tetragonal Hf2TiTaN (space group P4/mmm)
functional: PBEsol+DMFT
long-time d-shell moment in the paramagnet (maximum over sites): 0.090 μ_B
largest equal-time local magnetic moment of any d shell: 1.525 μ_B
quasiparticle mass renormalization: 1.045

B2 nickel monoaluminide (space group Pm-3m), single molybdenum impurity atom
functional: DFT-r2SCAN
remark: it replaces Ni; with a chemical potential of -0.83 eV for the replaced atom
enthalpy of dissolution of the solute from its elemental form: 1.19 eV

orthorhombic Ca4CuGa3 (space group Pmm2)
functional: DFT-r2SCAN
remark: metallic, and in good metals electrons carry most of the heat
Pugh's ratio B/G: 1.73
longitudinal acoustic velocity: 4.35 km/s
transverse acoustic velocity: 2.48 km/s
average acoustic velocity: 2.76 km/s
θD: 279 K
κL,min: 0.60 W/(m K)

AgInTe1.25S0.75 (space group I-42d), random substitutional alloy
functional: DFT-HSE06
theoretical electronic band gap Eg with SOC included: 0.87 eV
theoretical band gap bowing parameter: 0.85 eV
band gap bowing with SOC: 0.77 eV

CdPd8Te6 (space group P1), far pair
functional: r²SCAN+SOC
electronic density of states near the Fermi level (within about 0.4 eV): 0.476 states/eV per atom

cubic ZrCoPdAl (space group F-43m)
functional: DFT-r2SCAN
average net Bader charge per Zr atom: 1.58 e
average net Bader charge per Co atom: -0.86 e
average net Bader charge per Pd atom: -1.81 e
average net Bader charge per Al atom: 1.10 e

MgSnTe2 (space group R-3m)
functional: r²SCAN+rVV10
electric field gradient Vzz at Te: 3.54 ×10²¹ V/m²
asymmetry parameter η of the Te EFG tensor: 0.00

hexagonal Y3Ni2In3 (11-20) surface (space group P-62m), outermost layer 2 In, subsurface In
functional: DFT-r2SCAN
work function Φ: 4.31 eV

Rh2B (space group Pnma)
functional: DFT-r2SCAN
bulk modulus: 229 GPa

tetragonal ZrHfSi (space group I4/mmm)
functional: DFT-HSE06
electronic density of states near the Fermi level (within about 0.2 eV): 0.531 states/eV per atom

NiRuAs4 (space group P2/m)
functional: DFT-HSE06
largest magnitude of the magnetisation integrated over one Ru-centred atomic sphere: 0.41 μ_B

rhombohedral Cs2AgGa3F12 (space group R-3m)
functional: r²SCAN shifted to the HSE06 gap
refractive index for 589 nm light polarised normal to the c axis: 1.49
refractive index along the c axis at 589 nm: 1.50